With DFT-LDA, we obtain for Ba5 O2 Pb1 Sn1 Sr1 (space group P4/mmm) a cell volume V (Z = 1) of 300.0 Å³ and a volume per atom of 30.00 Å³.
Calculations on Sb2 Sc5 Te2 (space group Cmce) with r²SCAN+rVV10 yield a cell volume V (36 atoms) of 843.5 Å³ and a volume per atom of 23.43 Å³.
With PET-OMAD-S (machine-learned potential), we obtain for Li1 S3 Sb1 (space group R3c) a cell volume V (hexagonal axes, 30 atoms) of 596.4 Å³ and a volume per atom of 19.88 Å³.
Calculations on Y6AsBi5 (space group C2/m) with SevenNet-l3i5 (machine-learned potential) yield a cell volume V (Z = 2) of 737.0 Å³ and a volume per atom of 30.71 Å³.
With r2SCAN meta-GGA, we obtain for Sb5 Se1 (space group Cm) a cell volume V (Z = 2) of 354.5 Å³ and a volume per atom of 29.54 Å³.
Calculations on Pd3 V2 (space group I4/mmm) with DFT-LDA yield a cell volume V of 134.6 Å³ and a number of formula units Z of 2.
Calculations on Bi2 Sb2 Se3 Te3 (space group C2/m) with PET-MAD-S 1.6+D3(BJ) (machine-learned potential) yield a cell volume V of 616.2 Å³ and a number of formula units Z of 2.
With r2SCAN meta-GGA, we obtain for Ni3Sn-type Ti3In a cell volume V of 143.8 Å³ and a number of formula units Z of 2.
With r2SCAN meta-GGA, we obtain for In3 Ni3 Rh3 Sc2 Y1 (space group Imm2) a cell volume V of 394.3 Å³, a number of atoms in the cell of 24 and a volume per atom of 16.43 Å³.
Calculations on Ir1 Rh2 W1 (space group Cmcm) with HSE06 hybrid DFT yield a cell volume V of 223.4 Å³ and a number of atoms in the cell of 16.
With r2SCAN meta-GGA, we obtain for Al1 Ga1 Zn2 (space group P4/mmm) a cell volume V of 61.88 Å³ and a number of formula units Z of 1.
Calculations on Cd1 La1 S1 Sb1 (space group R-3m) with MACE-MPA-0 (machine-learned potential) yield a cell volume V (hexagonal axes, Z = 6) of 695.1 Å³.
Calculations on In2 Pd1 Rh1 (space group Fm-3m) with HSE06 hybrid DFT yield a cell volume V of 270.5 Å³, a number of formula units Z of 4 and a volume per atom of 16.90 Å³.
With r2SCAN meta-GGA, we obtain for YAuC (space group P63/mmc) a cell volume V (6 atoms) of 99.12 Å³.
Calculations on Bi1 In1 O6 W1 (space group Pna2_1) with r2SCAN meta-GGA yield a cell volume V (36 atoms) of 474.8 Å³.
Calculations on GeSb2S4 (space group I-4m2) with DFT (PBE) yield a cell volume V of 327.8 Å³ and a number of atoms in the cell of 14.
With MACE-MPA-0 (machine-learned potential), we obtain for cubic RbPbBr3 (space group Pm-3m) a cell volume V (Z = 1) of 215.3 Å³.
With r2SCAN meta-GGA, we obtain for Al1 Ga1 In1 Mn3 (space group Pm) a cell volume V of 92.75 Å³ and a number of formula units Z of 1.
With DFT (PBEsol), we obtain for In3 Li5 O4 (space group C2/m) a cell volume V (24 atoms) of 349.8 Å³.
With r2SCAN meta-GGA, we obtain for NbTa2W8 (space group C2/m) a cell volume V (22 atoms) of 360.1 Å³.
Calculations on BiOBr (space group C2/m) with DFT (PBE) yield a cell volume V of 577.2 Å³, a number of atoms in the cell of 24 and a volume per atom of 24.05 Å³.
Calculations on PtAl4Ge5 (space group P-3m1) with r2SCAN meta-GGA yield a cell volume V (Z = 2) of 412.8 Å³.
Calculations on N2 Ta1 V1 (space group P31m) with SevenNet-0 (machine-learned potential) yield a cell volume V (Z = 3) of 128.1 Å³ and a volume per atom of 10.68 Å³.
Calculations on SrNi2SiGe (space group I4mm) with TM yield a cell volume V (Z = 2) of 166.8 Å³.